When Al$_{3}$PAsSb [No. 156] is calculated with GGA-PBEsol, the hole eff. mass (directional harmonic avg.) is 0.245 m₀, the Voigt–Reuss–Hill shear modulus is 36.40 GPa, the Young's modulus (Voigt–Reuss–Hill average) is 92.62 GPa, the elastic tensor component C$_{11}$ is 122.4 GPa and the elastic tensor component C$_{12}$ is 42.42 GPa. We ran r²SCAN + SOC on Sn$_{5}$Ir$_{6}$B$_{2}$ [No. 189] (remark: The undoped crystal's own electrons and holes change the coefficient by 10 μV/K or more up to 10²¹ per cm³ at 300 K, up to 10²¹ at 600 K and up to 10²¹ at 900 K, and the second set's often at heavier doping and lower temperature too. Those values, of which some even have their sign reversed, hang on the overlap, and on giving electrons and holes the same relaxation time. r2SCAN can close a real gap. HSE06 gives these bands no gap) and found that its thermopower of the undoped material at 300 K assuming DOS-proportional scattering is -5 μV/K, its thermopower of the undoped material at 600 K assuming DOS-proportional scattering is -2 μV/K and its thermopower of the undoped material at 900 K assuming DOS-proportional scattering is 3 μV/K. We ran r²SCAN on TaLi$_{7}$O$_{6}$ [No. 146] and found that its Fröhlich binding energy for holes is 362 meV and its Fröhlich polaron binding energy E$_{p}$ (electron) is 511 meV. We ran r²SCAN+rVV10 with HSE06 band edges on CsPbF$_{3}$ (100) [Pm$\bar{3}$m] covered by La (0001) [P6$_{3}$/mmc], fit 2 (remark: this method failed a lab check: a barrier's change between two metals on one substrate) and found that its barrier height Φ$_{Bn}$ is 0.981 eV and its barrier height Φ$_{Bp}$ is 1.78 eV. When Mg$_{2}$BaP$_{2}$ [No. 139] is calculated with GGA-PBEsol, the computed E$_{gap}$ is 0.52 eV. When sodium metathioborate (NaBS$_{2}$) [No. 167] is calculated with r²SCAN, the B 2p PDOS per atom integrated over occupied states is 2.3, the S 3p PDOS per atom integrated over occupied states is 4.6 and the band center ε_3p − E$_{VBM}$ of occupied S states is -2.63 eV. When Cu$_{2}$RhNi [No. 99] is calculated with r²SCAN, the log-log slope of magnetic moment versus volume is 1.17 and the bulk modulus (K) is 192 GPa. When Au-197 Moessbauer spectrometry of AuCu$_{4}$Er [No. 216] is calculated with r²SCAN, the Au Mössbauer ΔE$_{Q}$ is 0.00 mm/s. We ran r²SCAN on Cu$_{4}$SrAsP$_{2}$ [No. 123] and found that its bulk modulus K is 99 GPa. We ran r²SCAN+rVV10 on CdBaSbI [No. 166] and found that its E above hull is 51 meV atom⁻¹, its cohesion energy is 3.11 eV atom⁻¹, its mass density is 5.36 g/cc and its E$_{form}$ (SOC) is -1.155 eV atom⁻¹. When Zn3(AsO4)2·8H2O [C2/m] is calculated with r²SCAN+rVV10, the C$_{46}$ is -1.2 GPa. When Cu$_{9}$Mn$_{2}$Sb [No. 123] (at 3 GPa) is calculated with PBEsol+SOC, the magnetic moment per atom is 0.68 Bohr magnetons per atom.